1. InGa2AlSbAs3 [Amm2]: DFT (PBEsol) cell volume per atom 25.5 Å³ per atom
2. Cu1 In1 Se3 Zr1 [Cmcm], Sn_In center, in the growth environment that most promotes this defect: r2SCAN with HSE06 band edges energy of defect formation with the Fermi level at the gap centre 0.31 eV
3. P-6m2 MoP(0001) on Pa-3 RuS2(100): r2SCAN+rVV10 d_min (film–substrate) 2.25 Å, interface dipole Δ -0.315 eV
4. Au1 Gd1 [Cmcm]: DFT (r2SCAN) net spin moment 0.00 μB/atom
5. ErNiSi3 [Cmmm]: DFT (r2SCAN) average energy of a set of vacancies 2.10 eV
6. C16H20Cl2CuN8O6 [P-1]: r2SCAN+rVV10 modulus of elasticity in shear 9.9 GPa, modulus of elasticity 25.3 GPa, negative ratio of transverse to axial strain 0.28, D_calc 1.90 g/cm^3, modulus of hydrostatic compression 17.1 GPa, universal anisotropy factor AU 3.8
7. Co1 Mn2 Po3 [Cmc21]: DFT (r2SCAN) calculated Eg 0.00 eV
8. Ga1 Mn1 Pd3 [C2/c]: DFT (r2SCAN) product of resistivity and electron mean free path along the least favourable axis 21.6 ×10⁻¹⁶ Ω m²
9. film of orthorhombic PtSi(100) on cubic SrO(100): r2SCAN+rVV10 d_min (film–substrate) 1.68 Å, interface dipole Δ 4.20 eV
10. C2 K1 O6 Sc1 [R-3]: DFT (r2SCAN) ΔE(VB1–VB2) 0.00 eV
11. As1 Ni1 Se1 [P21/c]: DFT (r2SCAN) site-projected magnetic moment of Ni 0.14 μ_B
12. MgHf2In [P4/mmm]: DFT (r2SCAN) hafnium 5d density of states at the Fermi energy per eV per hafnium atom 1.32, indium 5s density of states at the Fermi energy per eV per indium atom 0.006, indium 5p density of states at the Fermi energy per eV per indium atom 0.32
13. manganese(III) phosphate [C2/c]: r2SCAN+U maximum spin moment within an atomic sphere 3.24 μ_B, energy change from the most favourable altermagnetic order to the most favourable competing order -0.8 meV per magnetic atom
14. ordered CsLiSe0.75S0.25 [Cm]: PET-MAD-S 1.6 (machine-learned potential) cell volume per atom 38.0 Å³ per atom
15. Rh(SO4)F [P-1], electrons: HSE06 + SOC S (900 K, doping 1e+18 cm⁻³) -823 uV/K, S (900 K, doping 1e+19 cm⁻³) -624 uV/K, S (900 K, doping 1e+20 cm⁻³) -426 uV/K, S (900 K, doping 1e+21 cm⁻³) -228 uV/K
16. LaScIn [P4/nmm]: DFT (r2SCAN) dNN(Sc–In) 3.02 Å, dNN(La–In) 3.36 Å
17. Ti4NbPt5 [P4/mmm]: DFT (r2SCAN) modulus of elasticity in shear 102 GPa, modulus of elasticity 265 GPa, negative ratio of transverse to axial strain 0.30, D_calc 13.5 g/cm^3, modulus of hydrostatic compression 218 GPa, universal anisotropy factor AU 0.86
18. C15H12N2OS [P-1]: r2SCAN+rVV10 avg. Bader vol. (C) 9.9 Å³, avg. Bader vol. (H) 6.1 Å³, avg. Bader vol. (O) 16.6 Å³, avg. Bader vol. (N) 15.9 Å³, avg. Bader vol. (S) 25.1 Å³
19. glaserite-type K1.5Na0.5MoO4 [P-3m1]: DFT (r2SCAN) elastic constant C11 54.3 GPa, elastic constant C12 20.5 GPa, elastic constant C13 12.8 GPa, elastic constant C33 88.1 GPa, elastic constant C44 10.9 GPa, elastic constant C14 -1.6 GPa
20. N3 W1 Y1 [P21/m], at a temperature of 600 K: DFT (r2SCAN) median vg of heat-carrying phonons along the direction of lowest κ 2.1 km s⁻¹, τ_median of heat carriers along the axis of smallest κ 5.5 ps
21. C16H14CaO8 [C2/c]: r2SCAN+rVV10 E_hull 184 meV per atom, cohesive energy per atom 5.22 eV atom⁻¹, D_calc 1.58 g/cm^3
22. O6 Sb1 Sc1 Ti1 [P-31c]: DFT (r2SCAN) average Bader charge of Sc 2.21 e, average Bader charge of Ti 2.36 e, average Bader charge of Sb 3.07 e, average Bader charge of O -1.27 e
23. Fe2 K1 Se3 [Cmcm], at a temperature of 300 K: DFT (r2SCAN) median vg of heat-carrying phonons along the direction of lowest κ 1.0 km s⁻¹, τ_median of heat carriers along the axis of smallest κ 4.4 ps
24. ordered Ba0.5Sr0.5 [P-6m2]: DFT (r2SCAN) L* value 79, CIE 1976 a* coordinate -2, CIE 1976 b* coordinate -8, C* value in CIELAB color space 8
25. Al2 Cu1 Mo1 [Pmmm]: PET-OMat-S (machine-learned potential) isotropic shear modulus μ (Hill approximation) 48.61 GPa, modulus of elasticity (Hill average) 130.3 GPa, Voigt-Reuss-Hill Poisson ratio ν_VRH 0.340, longitudinal wave speed cL in a polycrystal 5.716 km s⁻¹, transverse wave speed cT in a polycrystalline solid 2.814 km s⁻¹, Debye temperature ΘD from the average sound velocity 386.3 K
26. O3 Rh4 [Pmmm]: DFT (r2SCAN) D_calc 9.39 g/cm^3, energy relative to competing phases 82 meV per atom, cohesive energy per atom 4.88 eV atom⁻¹, density of states at the Fermi level 0.72 per eV per atom
27. film of cubic ScN(100) on cubic BaS(100): r2SCAN+rVV10 work of separation 0.557 J/m2, d_min (film–substrate) 2.91 Å, interface dipole Δ 0.804 eV
28. ditungsten nitride [P63/mmc]: DFT (r2SCAN) a-axis lattice constant 2.852 Å, cell parameter along the c axis 10.32 Å, D_calc 17.44 g/cm^3, average nearest-neighbor distance ⟨dNN⟩ 2.180 Å, shortest N nearest-neighbour distance 2.180 Å, first-shell N bond distance (max.) 2.180 Å [measured: W2N (cubic, Fm-3m): density = 17.8 g/cm³ (298 K)]
29. junction between Y0.5Bi0.5Sc0.75In0.25O3 and LaAl0.5In0.5O3 on Y0.5Bi0.5Sc0.75In0.25O3(001): a dielectric-dependent hybrid + SOC (remark: this method failed a lab check: barrier for electrons) Ec(LaAl0.5In0.5O3) - Ec(Y0.5Bi0.5Sc0.75In0.25O3) 1.168 eV
30. Na2AgAsSe4 [I-4]: r2SCAN+rVV10 me* 1.50 m_e
31. C4 Ta1 Ti2 V3 [P-3m1]: DFT (r2SCAN) D(E) averaged from about 0.2 eV below to about 0.2 eV above EF 0.454 states/eV per atom, spin polarization near EF 20.63 %, largest local magnetic moment (spin contribution) 0.863 μ_B
32. Cl5 O2 U2 [Cmmm]: r2SCAN+U B0 48 GPa